Simulation summary

crystal, symmetry, theory, result
orthorhombic PbSn3O8, "Pmn2_1, #31", r2SCAN+rVV10, D_calc 7.67 g cm⁻³; cohesive energy 4.74 eV/atom
hexagonal Sc3Be3Si2B, "P-62m, #189", PBE, D_calc 3.08 g cm⁻³; energy above the convex hull of competing phases 209 meV per atom; cohesive energy 4.70 eV/atom; electronic density of states at the Fermi level N(EF) 0.41 per eV per atom
tetragonal LaRhAsO, "P4/nmm, #129", r2SCAN, D_calc 7.56 g cm⁻³; energy above the convex hull of competing phases -98 meV per atom; cohesive energy 5.94 eV/atom; electronic density of states at the Fermi level N(EF) 0.38 per eV per atom
cubic KAg3TiSe4, "P-43m, #215", r2SCAN+rVV10, D_calc 4.72 g cm⁻³; cohesive energy 3.65 eV/atom